Cs2Te in Fm-3m; PET-OMat-S+D3(BJ) (machine-learned potential); volume of the unit cell: 698.4 Å³; number of atoms in the cell: 12; volume per atom: 58.20 Å³
SrCr2As2 in I4/mmm; r2SCAN meta-GGA (remark: doubtful: it relaxed to a cell whose proportions differ from the given one's by over 8%); volume of the conventional unit cell: 209.4 Å³; number of atoms in the cell: 10